{"compound": "BaSmCuSe2S", "space_group": "Cmcm", "method": "r²SCAN+rVV10", "electron DOS mass mde [m₀]": 0.56, "effective density of states in the conduction band at room temperature [per cm³]": 1.1e+19, "gap to the next-higher conduction band [eV]": 0.52, "mh* [m₀]": 0.82, "effective hole mass for density of states calculations [m₀]": 0.87, "effective density of states in the valence band at room temperature [per cm³]": 2e+19}